Computed values

Q: What does a learned potential, harmonic, on a structure that the potential relaxed and DFT didn't give for GdMnOsH$_{6}$ in F$\bar{4}$3m, No. 216 (element: H)?
A: The upper-to-lower edge frequency ratio of the lowest phonon band gap (machine-learning potential, 1 if no gap) is 2.65, the E$_{ZP}$ (ML potential) is 143.8 meV/atom, the vibrational contribution to the entropy at T = 298 K (ML potential) is 139.5 J/(mol K), the MLIP-predicted mean hydrogen phonon frequency is 1099 cm-1 and the one-dimensional root-mean-square displacement of hydrogen at 298 K (MLIP) is 0.157 Å.

Q: What does a learned potential, harmonic, on a structure that the potential relaxed and DFT didn't give for Ca$_{3}$MgSiO$_{6}$ in R$\bar{3}$c, No. 167 (element: Ca)?
A: The upper-to-lower edge frequency ratio of the lowest phonon band gap (machine-learning potential, 1 if no gap) is 1, the E$_{ZP}$ (ML potential) is 73.1 meV/atom, the vibrational contribution to the entropy at T = 298 K (ML potential) is 170 J/(mol K), the MLIP-predicted mean calcium phonon frequency is 245 cm-1 and the one-dimensional root-mean-square displacement of calcium at 298 K (MLIP) is 0.068 Å.

Q: What does PET-OMAD, harmonic (on a structure that the potential relaxed and DFT didn't) give for SrPd$_{3}$As in P4mm, No. 99?
A: The upper-to-lower edge frequency ratio of the lowest phonon band gap (machine-learning potential, 1 if no gap) is 1.07, the E$_{ZP}$ (ML potential) is 24.3 meV/atom, the vibrational contribution to the entropy at T = 298 K (ML potential) is 201.5 J/(mol K) and the harmonic heat capacity at 298 K by a learned potential is 120.0 J/(mol K).

Task: estimate the a learned potential, harmonic, on a structure that the potential relaxed and DFT didn't result for LiBF$_{4}$ in Pmn2$_{1}$, No. 31.
Answer: upper-to-lower edge frequency ratio of the lowest phonon band gap (machine-learning potential, 1 if no gap) 1.23, E$_{ZP}$ (ML potential) 84.0 meV/atom and vibrational contribution to the entropy at T = 298 K (ML potential) 113.4 J/(mol K)

Task: estimate the a learned potential, harmonic, on a structure that the potential relaxed and DFT didn't result for CaBe$_{3}$O$_{4}$ in Ama2, No. 40.
Answer: upper-to-lower edge frequency ratio of the lowest phonon band gap (machine-learning potential, 1 if no gap) 1, E$_{ZP}$ (ML potential) 101.4 meV/atom and vibrational contribution to the entropy at T = 298 K (ML potential) 98.4 J/(mol K)

Q: What does a learned potential, harmonic, on a structure that the potential relaxed and DFT didn't give for PdPtGe2Se2 in P21?
A: The upper-to-lower edge frequency ratio of the lowest phonon band gap (machine-learning potential, 1 if no gap) is 1, the E$_{ZP}$ (ML potential) is 34.0 meV/atom and the vibrational contribution to the entropy at T = 298 K (ML potential) is 184.2 J/(mol K).

Q: What does a learned potential, harmonic, on a structure that the potential relaxed and DFT didn't give for tetragonal NaGaTe2 in I4/mcm, tetragonal (element: Na)?
A: The upper-to-lower edge frequency ratio of the lowest phonon band gap (machine-learning potential, 1 if no gap) is 1.04, the E$_{ZP}$ (ML potential) is 21.5 meV/atom, the vibrational contribution to the entropy at T = 298 K (ML potential) is 172.8 J/(mol K), the MLIP-predicted mean sodium phonon frequency is 105 cm-1 and the one-dimensional root-mean-square displacement of sodium at 298 K (MLIP) is 0.199 Å.

Q: What does PET-OMat, harmonic (on a structure that the potential relaxed and DFT didn't) give for HfMoH3 in P4/nmm (element: H)?
A: The upper-to-lower edge frequency ratio of the lowest phonon band gap (machine-learning potential, 1 if no gap) is 4.62, the E$_{ZP}$ (ML potential) is 144.4 meV/atom, the vibrational contribution to the entropy at T = 298 K (ML potential) is 74.5 J/(mol K), the harmonic heat capacity at 298 K by a learned potential is 56.0 J/(mol K), the MLIP-predicted mean hydrogen phonon frequency is 1196 cm-1 and the one-dimensional root-mean-square displacement of hydrogen at 298 K (MLIP) is 0.131 Å.